Formula & Symmetry & Method & ΔEf [eV/atom] \\
\hline
In4GaP4Bi & Imm2 & hybrid DFT (HSE06) & -0.24 \\
Fe3O3(OH)3·H2O & P1 & r2SCAN+U+rVV10 & -1.39 \\
Ni5ZnGa2 & Cmmm, #65 & DFT (r2SCAN) & -0.32 \\
PbMgBr4 & P2/m, #10 & r2SCAN+rVV10 & -1.33 \\